Computed values

PET-OMAD-S (machine-learned potential) predicts that BaIn2 (P4/nmm) has a volume of the unit cell (Z = 2) of 199.0 Å³.
SevenNet-0 (machine-learned potential) gives Zr2CIn MAX phase a unit cell volume (8 atoms) of 148.6 Å³.
PBE+D3(BJ) predicts that hexagonal TaW2MoS8 (P-6m2, hexagonal) has a cell volume V of 212.3 Å³, a number of atoms in the cell of 12 and a volume per atom of 17.69 Å³.
r2SCAN+rVV10 predicts that NaSbF6 (Fm-3m) has a unit cell volume (Z = 4) of 564.2 Å³ and a volume per atom of 17.63 Å³.
SevenNet-l3i5 (machine-learned potential) predicts that orthorhombic YP (Cmcm, orthorhombic) has a cell volume V of 177.1 Å³ and a number of formula units Z of 4.
PET-MAD-S 1.6 (machine-learned potential) predicts that Ba3Li3CdAu4 (Cm) has a unit-cell volume (22 atoms) of 569.2 Å³.
HSE06 gives trigonal Ni3Co4Ge2 (P-3m1, trigonal) (remark: doubtful) a cell volume (Z = 1) of 106.5 Å³.
SevenNet-l3i5 (machine-learned potential) gives orthorhombic Zr3SiO8 (Pmmm, orthorhombic) a unit cell volume (12 atoms) of 126.2 Å³.
PET-OMat-S (machine-learned potential) predicts that ZnHg3SSeTe2 (Fmm2) has a volume of the conventional unit cell of 1974 Å³ and a number of formula units Z of 8.
MACE-MPA-0 (machine-learned potential) gives triclinic ZnSbP (P1, triclinic) a cell volume of 142.7 Å³ and a number of formula units Z of 2.
optB86b-vdW predicts that orthorhombic LiSrN (Pnma, orthorhombic) has a unit-cell volume of 197.2 Å³ and a number of atoms in the cell of 12.
r2SCAN predicts that WOBr3 (P42nm) has a conventional cell volume (20 atoms) of 542.6 Å³.
PET-OMat-S (machine-learned potential) gives MgZnO2 (P3m1) a unit cell volume of 98.54 Å³ and a number of formula units Z of 2.
PBEsol gives LiZn (Pm-3m) a unit cell volume (2 atoms) of 27.91 Å³.
PBE predicts that L12 LaPd3 (Pm-3m, cubic) has a volume of the conventional unit cell of 76.96 Å³ and a number of atoms in the cell of 4.
r2SCAN gives orthorhombic NdYO3 (Cmc2_1, orthorhombic) a conventional cell volume of 296.6 Å³ and a number of formula units Z of 4.